Computed values

monoclinic MnRbF$_{4}$ (space group P2$_{1}$/c)
functional: r2SCAN+U
elastic constant (C11): 63.7 GPa
elastic constant (C12): 19.6 GPa
elastic constant (C13): 24.2 GPa
elastic constant (C22): 91.3 GPa
elastic constant (C23): 20.2 GPa
elastic constant (C33): 101 GPa

monoclinic Bi$_{6}$MgO$_{16}$S$_{2}$ (space group C2)
functional: r2SCAN
elastic constant (C11): 65.9 GPa
elastic constant (C12): 24.7 GPa
elastic constant (C13): 39.8 GPa
elastic constant (C22): 101 GPa
elastic constant (C23): 24.5 GPa
elastic constant (C33): 105 GPa

monoclinic C$_{2}$H$_{8}$Cl$_{3}$MnN (space group P2$_{1}$/c)
functional: r2SCAN+rVV10
elastic constant (C44): 9.4 GPa
elastic constant (C55): 7.3 GPa
elastic constant (C66): 6.3 GPa
elastic constant (C15): 1.4 GPa
elastic constant (C25): 1.0 GPa
elastic constant (C35): -5.3 GPa

monoclinic VAlCa$_{2}$O$_{5}$ (space group Cm)
functional: r2SCAN+U and HSE06
elastic constant (C44): 69.7 GPa
elastic constant (C55): 87.0 GPa
elastic constant (C66): 70.8 GPa
elastic constant (C15): 4.3 GPa
elastic constant (C25): 16.8 GPa
elastic constant (C35): 2.8 GPa